Mo2Si3C5 (010) surface [No. 44], 7.6 Å film by DFT (LDA) -> work function 5.37 eV
Mo3Sc2Si4 (100) surface [No. 62], Mo3Si2 termination above Si by DFT-r2SCAN -> work function 4.53 eV
AuCu4Tb (111) surface [No. 216], Tb termination above Cu by DFT-r2SCAN -> work function 3.00 eV
Fe4MnB2P (101) surface [No. 140], Fe termination above B by DFT-r2SCAN -> work function 4.27 eV
Ga2Mn2Ge (100) surface [No. 12], half a layer of Ge termination above MnGa by DFT-r2SCAN -> work function 4.35 eV
ordered W0.5Mo0.5Te2, Nb replacing W (Nb_W) in a sheet, 1 in 6 by DFT-r2SCAN -> work function 5.09 eV
Cr2NiSe4 (40-1) surface [No. 12], half a layer of Ni termination above Se by DFT-r2SCAN -> work function 5.12 eV